Calculated properties

Ta3NbMn2 [P4/mmm] by r2SCAN meta-GGA => N(E_F) 0.46 per eV per atom
Ca4AuIn [C2/c] by r2SCAN meta-GGA => N(E_F) 0.70 per eV per atom
Ti8Ge2Sb [C2/m] by r2SCAN meta-GGA => N(E_F) 0.77 per eV per atom
tetragonal CoSe [P4/nmm] by r2SCAN+rVV10 => N(E_F) 0.73 per eV per atom